DFT-r2SCAN run on C15 HfCo₂ in Fd-3m, no. 227 finished: net moment = 2.02 μB/formula unit
r2SCAN+rVV10 run on RbSrBr3 in Imma finished: net moment = 0.00 μB/formula unit
vdW-DF3-opt2 run on CsBiCl₆ in R-3, no. 148 finished: net moment = 0.00 μB/formula unit
rev-vdW-DF2 run on SbTe₂ in P-3m1, no. 164 finished: net moment = 0.00 μB/formula unit
DFT-r2SCAN run on Mg6Ni in P-1 finished: net moment = 0.00 μB/formula unit
DFT-r2SCAN run on Cr₄GeC₂As in P-6m2, no. 187 finished: net moment = 5.53 μB/formula unit
HISS run on FePt₃Ga in C2/c, no. 15 finished: net moment = 4.29 μB/formula unit
r2SCAN+U run on BaLaBiMnO₆ in P-1, no. 2 finished: net moment = 0.00 μB/formula unit
DFT-r2SCAN run on TiSiS in Pnma, no. 62 finished: net moment = 0.00 μB/formula unit
r2SCAN0 run on Co₃Cl₅Br in Cm, no. 8 (remark: another spin order may be lower) finished: net moment = 9.0 μB/formula unit
r2SCAN+rVV10 run on CsRbNi₉In₁₁ in P-3m1, no. 164 finished: net moment = 0.00 μB/formula unit
DFT-r2SCAN run on Pd₃Pb₂S₂ in I2₁3, no. 199 finished: net moment = 0.00 μB/formula unit
vdW-DF-cx run on CaMnF₆ in P312, no. 149 (remark: another spin order may be lower) finished: net moment = 3.00 μB/formula unit
DFT-r2SCAN run on FeRh₆Zn₅ in Immm, no. 71 finished: net moment = 0.00 μB/formula unit
DFT-PBEsol run on Tb₂W₂Ge₂C in C2/m, no. 12 (remark: 4f moments left out) finished: net moment = 0.00 μB/formula unit
r2SCAN+U run on Mn₂F₅ in P-1, no. 2 finished: net moment = 0.00 μB/formula unit